First-principles data

MnSe(100) with a Zr3Te(110) overlayer was studied in r2SCAN+rVV10, where its minimum distance across the interface d_min equals 2.58 Å and its interfacial dipole equals 0.07 eV. MAB phase AlB2Mo2 was studied in r²SCAN, where its R at λ = 450 nm equals 55 %, its R at λ = 550 nm equals 44 %, its R at λ = 633 nm equals 42 % and its R at λ = 650 nm equals 43 %. Within r2SCAN, at 300 K with vibrations, AlB3Sc [R-3m] is found to have an equilibrium volume at 300 K (r2SCAN + phonons) of 10.37 Å^3/atom. Bi3LaY2 [Immm] was studied in r2SCAN+rVV10, where its volume-specific absorption cross-section σ_abs/V of a small sphere in H₂O (400–700 nm) equals 11 μm²/μm³ and its volume-specific absorption cross-section σ_abs/V of a small sphere in H₂O (700–1350 nm) equals 4.3 μm²/μm³. Within r2SCAN+rVV10 shifted to the HSE06 gap, CsNaSrCl4 [P21/m] is found to have a static refractive index n(0) of 1.60, a high-frequency dielectric constant of 2.57, a refractive index n (λ = 589 nm) of 1.62, a static electronic birefringence of 0.020, an optical birefringence at 589 nm of 0.021 and an Abbe coefficient of 47. MnO9Sr3Ti2 [P-3m1] (at 600 kelvin) was studied in r2SCAN+U, where its frequency at which the normalised accumulated lattice thermal conductivity for 100 nm crystallites reaches 50% equals 176 cm^-1 and its frequency at which the normalised accumulated lattice thermal conductivity for 100 nm crystallites reaches 90% equals 397 cm^-1. A substitutional antimony impurity at the tantalum site (Sb_Ta) in AlB2-type tantalum diboride (4.17% Sb doping) was studied in HSE, where its near-Fermi-level density of states (DOS, window half-width ≈ 0.4 eV) equals 0.262 states/eV per atom. AcCr(PO4)2 [P-3] was studied in r2SCAN+U, where its energy above the convex hull equals 0.0 meV atom⁻¹, its calculated density equals 5.25 g/cc and its E_form (SOC) equals -2.949 eV atom⁻¹. Within GGA-PBEsol, Au4PdSn3 [Pmm2] is found to have a lowest zone-center optical phonon frequency (negative if imaginary) of 22.24 cm^-1. Within r2SCAN+rVV10, RhTe5Y6 [C2/m] is found to have a total spin mag. moment incl. SO coupling of 0.43 μB per formula unit. Within r²SCAN, Hf2MoSb [P4/mmm] is found to have a m(Hf) of 0.07 μB. Ca2PdRuSn4 [Amm2] was studied in r²SCAN, where its imaginary dielectric function ε_2 (interband only) at 3 eV equals 13 and its imaginary dielectric function ε_2 (interband only) at 5 eV equals 8.3. In2MoO8Sn [Cmmm] was studied in r²SCAN, where its bulk modulus B_0 equals 186 GPa. Ba7B4Se13 [C2/c] was studied in r2SCAN+rVV10, where its K/G equals 1.82, its longitudinal wave velocity equals 3.43 km/s, its sound velocity v_T (shear mode) equals 1.93 km/s, its average acoustic velocity equals 2.14 km/s, its Debye temperature θ_D equals 208 K and its κ_min equals 0.43 W m-1 K-1. Ag2CuSbTe4 [I-42m] was studied in r2SCAN+rVV10, where its DOS at E_F with SOC equals 0.27 per eV per atom. Within r2SCANh, alpha-niobium dioxide is found to have a formation energy per atom of -2.8 eV atom⁻¹. As measured, it has a formation enthalpy of -796.2 kJ/mol (298 K). Within HSE06 with spin–orbit coupling, electrons in magnesium acetylide (MgC2) [P42/mnm] is found to have an absolute Seebeck coefficient S(T = 900 K) at doping level N = 1e+18 cm⁻³ of -545 μV/K, an absolute Seebeck coefficient S(T = 900 K) at doping level N = 1e+19 cm⁻³ of -348 μV/K and an absolute Seebeck coefficient S(T = 900 K) at doping level N = 1e+20 cm⁻³ of -164 μV/K. Sr4SnRuO8 [P4/mmm] was studied in PBEsol+DMFT at 600 K, paramagnetic, where its DMFT mass enhancement equals 3.05, its Sommerfeld constant per formula unit calculated within DMFT equals 29.2 mJ/(mol K²), its largest DMFT instantaneous on-site magnetic moment (z component) equals 1.91 μB, its largest long-lived local moment along one axis in paramagnetic DMFT equals 1.35 μB and its E_g (DMFT, paramagnetic) equals 0.0 eV. In3Rh [P42/mnm] (external pressure of 8 GPa) was studied in r²SCAN, where its near-Fermi-level density of states (DOS, window half-width ≈ 0.4 eV) equals 0.241 states/eV per atom. Rb2CaYbBi2 [P-4m2] was studied in r2SCAN+rVV10, where its elastic tensor component C11 equals 37.5 GPa, its elastic tensor component C12 equals 5.4 GPa, its elastic tensor component C13 equals 13.0 GPa, its elastic tensor component C33 equals 30.5 GPa, its elastic tensor component C44 equals 6.1 GPa and its elastic tensor component C66 equals 15.1 GPa. Within r²SCAN, Y2Cu4GaSi3 [P-4m2] is found to have an electric field gradient V_zz at Y of 4.19 ×10²¹ V/m², an Y quadrupolar asymmetry parameter η_Q of 0.33, an electric field gradient V_zz at Ga of -7.30 ×10²¹ V/m², a Ga quadrupolar asymmetry parameter η_Q of 0.00, a magnitude of C_Q(Ga) of 30.2 MHz and a max. NQR freq. (Ga) of 15.1 MHz. the (101) C3Mo2Sc2 surface [C2/m] was studied in r²SCAN, where its surface formation energy equals 2.2 J/m2. La2PdPtSb2 [P3m1] was studied in r2SCAN+rVV10, where its fraction of incident sunlight absorbed by an opaque specimen equals 51 %, its luminous transmittance T_lum for a 10 nm thin film equals 31 %, its spectral extent of optical hyperbolicity equals 0.00 eV and its average interband contribution to Im(ε) in the 800–2500 nm range equals 13. Within r²SCAN, B6Mg3Ni20 [Fm-3m] is found to have an imaginary dielectric function ε_2 (interband only) at 0.5 eV of 93, an imaginary dielectric function ε_2 (interband only) at 0.75 eV of 99, an imaginary dielectric function ε_2 (interband only) at 1 eV of 51, an imaginary dielectric function ε_2 (interband only) at 1.25 eV of 34, an imaginary dielectric function ε_2 (interband only) at 1.5 eV of 31 and an imaginary dielectric function ε_2 (interband only) at 2 eV of 17.